{"compound": "MnNbMoO₆", "space_group": "P4₂nm, no. 102", "method": "r2SCAN+U and HSE06", "maximum thickness-shear electromechanical coupling coefficient k² [%]": 15.5, "largest effective e_31 of a substrate-clamped film [C m⁻²]": 4.90, "energy-harvesting figure of merit FOM_max [GPa]": 22.3}
{"compound": "Ti4Ge(PO4)6", "space_group": "R3", "method": "r2SCAN+U", "number of 3d electrons per titanium atom in filled states": 1.9, "centroid of the occupied Ti 3d PDOS (E_VBM = 0) [eV]": -3.88, "number of 4s electrons per germanium atom in filled states": 1.7, "centroid of the occupied Ge 4s PDOS (E_VBM = 0) [eV]": -3.69, "number of 4p electrons per germanium atom in filled states": 1.1, "centroid of the occupied Ge 4p PDOS (E_VBM = 0) [eV]": -2.95}
{"compound": "NaZn2GaS4", "space_group": "I-42m", "method": "r2SCAN shifted to the HSE06 gap", "n_∞": 2.19, "electronic contribution to the dielectric constant": 4.80, "refractive index at a wavelength of 589 nm": 2.28, "long-wavelength refractive-index anisotropy": 0.013, "birefringence at 589 nm": 0.011, "reciprocal dispersive power": 18}
{"compound": "NiAl₇", "space_group": "Fm3̄m, no. 225", "system": "neutral Ni vacancy, cell size N_atoms = 64", "method": "r2SCAN", "remark": "doubtful", "average DOS within approximately ±0.4 eV of the Fermi level [states/eV per atom]": 0.428}
{"compound": "Y₃Ni₄Cu₂", "space_group": "C2/m, no. 12", "method": "r2SCAN", "V_zz(Cu) [×10²¹ V/m²]": 4.95, "η_Q(Cu)": 0.48, "Cu quadrupolar coupling constant C_Q (absolute value) [MHz]": 26.3, "frequency of the uppermost Cu NQR line [MHz]": 13.7}
{"compound": "AlNbO4", "space_group": "I41md", "method": "r2SCAN", "energy above the convex hull [meV per atom]": 58, "E_coh [eV atom⁻¹]": 6.60, "density ρ [g/cm³]": 4.93}
{"compound": "amorphous La52Al48 oxide", "method": "r2SCAN+rVV10", "remark": "a learned potential made the glass", "vibrational specific heat (harmonic, T = 100 K) [J/(g K)]": 0.188, "vibrational specific heat (harmonic, T = 150 K) [J/(g K)]": 0.275, "vibrational specific heat (harmonic, T = 200 K) [J/(g K)]": 0.341, "vibrational specific heat (harmonic, T = 250 K) [J/(g K)]": 0.391, "vibrational specific heat (harmonic, T = 300 K) [J/(g K)]": 0.428, "vibrational specific heat (harmonic, T = 400 K) [J/(g K)]": 0.477}
{"compound": "La₂Ni₃IrSn₄", "space_group": "C222, no. 21", "system": "Ga incorporated on the Sn sublattice (site 2 of 3), 1/12 substitution", "method": "r2SCAN", "average DOS within approximately ±0.4 eV of the Fermi level [states/eV per atom]": 0.624}
{"compound": "Au2SiSe3", "space_group": "Cc", "method": "AK13", "directionally averaged hole effective mass (harmonic mean) [mₑ]": 0.737}
{"compound": "ThCu₂Ge₂", "space_group": "I4/mmm, no. 139", "method": "r2SCAN", "enthalpy of formation [eV atom⁻¹]": -0.5}
{"compound": "FePdPtAg", "space_group": "P4mm, no. 99", "method": "r2SCAN", "V_zz(Fe) [×10²¹ V/m²]": -0.74, "η_Q(Fe)": 0.00, "V_zz(Pd) [×10²¹ V/m²]": 1.52, "η_Q(Pd)": 0.00, "Pd quadrupolar coupling constant C_Q (absolute value) [MHz]": 24.2, "frequency of the uppermost Pd NQR line [MHz]": 7.27}
{"compound": "RbBa2Mg2F9", "space_group": "R3m", "method": "r2SCAN", "mean Bader effective charge Q_B of Rb [e]": 0.90, "mean Bader effective charge Q_B of Ba [e]": 1.73, "mean Bader effective charge Q_B of Mg [e]": 1.79, "mean Bader effective charge Q_B of F [e]": -0.88}
{"compound": "VFeP", "space_group": "Pnma", "method": "PBEsol", "cell volume per atom [Å³/atom]": 11}
{"compound": "C₆H₇NO₂S (benzenesulfonamide)", "space_group": "Pc, no. 7", "system": "hole self-trapping", "method": "r2SCAN+rVV10", "E_ST [eV]": 0.33}
{"compound": "Zn₂P₂Se₆ (zinc phosphorus triselenide)", "space_group": "R3̄, no. 148", "system": "electron transport", "method": "HSE06 with spin–orbit coupling", "max. power factor/τ (T = 300 K) [×10¹⁰ W/(m K² s)]": 11, "max. power factor/τ (T = 600 K) [×10¹⁰ W/(m K² s)]": 38, "max. power factor/τ (T = 900 K) [×10¹⁰ W/(m K² s)]": 61}
{"compound": "LiOsBi2O6", "space_group": "R3", "method": "HSE06", "magnetic moment per atom [μ_B/atom]": 0.3}
{"compound": "C₄H₆ClN₃Zn", "space_group": "P2₁/c, no. 14", "method": "HSE06", "theoretical E_g (direct) [eV]": 6.15, "theoretical E_g (with SOC) [eV]": 6.14}
{"compound": "YRh₂Au", "space_group": "P4/mmm, no. 123", "method": "r2SCAN", "mean Bader effective charge Q_B of Y [e]": 1.71, "mean Bader effective charge Q_B of Rh [e]": -0.49, "mean Bader effective charge Q_B of Au [e]": -0.73}
{"compound": "TiNbPt6", "space_group": "P4/mmm", "method": "r2SCAN", "antiferromagnetic-to-paramagnetic transition temperature [K]": 113, "mean-field transition temperature T_MF [K]": 142, "θ_CW [K]": 118, "magnon band width [meV]": 285}
{"compound": "BaCuInP₂", "space_group": "C2/m, no. 12", "method": "r2SCAN", "V_zz(Ba) [×10²¹ V/m²]": -10.5, "η_Q(Ba)": 0.28, "Ba quadrupolar coupling constant C_Q (absolute value) [MHz]": 60.1, "frequency of the uppermost Ba NQR line [MHz]": 30.4, "V_zz(Cu) [×10²¹ V/m²]": 2.31, "η_Q(Cu)": 0.02}
{"compound": "V3MoS8", "space_group": "Cm", "system": "at 300 K", "method": "r2SCAN+rVV10", "remark": "metallic, and in good metals electrons carry most of the heat; the lattice part leaves out scattering by electrons, so may be too high", "κ_L along a [W/mK]": 2.0, "lattice thermal conductivity κ_l in the b direction [W/mK]": 56, "c-axis lattice thermal conductivity [W/mK]": 46}
{"compound": "Nb2FeNiSn2", "space_group": "I-42d", "method": "r2SCAN", "electron DOS mass m_de [mₑ]": 1.4, "N_C (300 K) [per cm³]": 4.1e+19, "energy distance from the lowest conduction band to the next [eV]": 0.00, "hole eff. mass [mₑ]": 1.7, "hole DOS mass m_dh [mₑ]": 6.2, "N_v at room temperature [per cm³]": 3.9e+20}
{"compound": "MnB₄ (manganese tetraboride)", "space_group": "Pnnm, no. 58", "system": "(100) biaxial strain, ε = +1%", "method": "PBEsol", "magnetic moment per atom [μ_B/atom]": 0.1}
{"compound": "Ba₂NH (barium nitride hydride)", "space_group": "R3̄m, no. 166", "system": "P incorporated on the N sublattice", "method": "r2SCAN with HSE06 band edges", "N_unpaired (q = +3)": 1, "N_unpaired (q = +2)": 0.00, "N_unpaired (q = 0)": 0.00}
{"compound": "M-type LuTaO4", "space_group": "C2/c", "system": "-1% biaxial strain in the (001) plane", "method": "PBEsol", "theoretical smallest valence-to-conduction band gap at the same k-point [eV]": 3.928}
{"compound": "a-Te₃₃.₃₃O₆₆.₆₇ (at.%)", "system": "interstitial Cl, site-averaged", "method": "HSE06", "remark": "this method failed its lab check; a learned potential made the glass; only 3 of 6 sites gave a value", "effective on-site correlation energy U at charge 0 [eV]": -1.05}
{"compound": "TiSn4", "space_group": "Cmmm", "method": "r2SCAN+D3(BJ)", "Debye temperature from elastic constants [K]": 266.3}
{"compound": "BaCuP", "space_group": "P6̄m2, no. 187", "system": "for T = 300 K", "method": "r2SCAN", "median mean free path (MFP) of heat-conducting phonons [nm]": 40, "median heat-carrier speed [km/s]": 2.4, "median relaxation time of heat-carrying phonons [ps]": 14}
{"compound": "SrCa5Se6", "space_group": "C2/m", "method": "r2SCAN+rVV10", "hole mass along the b-axis [mₑ]": 0.76, "effective mass of holes in the plane normal to that direction [mₑ]": 0.77}
{"compound": "I4/mcm Ni2B(211) on C2/c Cu6Sn5(001)", "method": "r2SCAN+rVV10", "ideal work of separation (W_sep) [J/m²]": 2.87, "shortest interatomic distance across the interface [Å]": 2.14, "V_CPD [eV]": 0.848}
{"compound": "Sr₂YTe₃", "space_group": "C2/m, no. 12", "method": "r2SCAN+rVV10", "free-carrier plasma frequency [eV]": 3.14, "rms electron group velocity at E_F [×10⁵ m/s]": 5.86, "ρ_0λ product [×10⁻¹⁶ Ω m²]": 29.9, "minimum unscreened plasma frequency [eV]": 2.94, "largest principal value of ω_p [eV]": 3.26, "product of bulk resistivity and mean free path (ρ_0λ) along the optimal axis [×10⁻¹⁶ Ω m²]": 27.8}
{"compound": "SnNiSb", "space_group": "F4̄3m, no. 216", "method": "PBEsol", "lowest zone-center optical phonon frequency (negative if imaginary) [cm^-1]": 125.6}